VNiPd$_{14}$ (space group P4/mmm) by r2SCAN meta-GGA -> modulus of the nickel nuclear quadrupole coupling e²Qq/h 31.6 MHz, highest Ni NQR frequency 15.8 MHz